## tetragonal Li2TlBr2Cl [No. 115]
HSE06 hybrid DFT results
calculated band gap: 4.34 eV